DFT results

With DFT-HSE06, we obtain for Ag3PbGe4P6 in Fmm2 a computed band gap of 0.86 eV.

With DFT-r2SCAN, we obtain for GaGePt in #216 an electrons' mean free path at 300 K of 7.900 nm.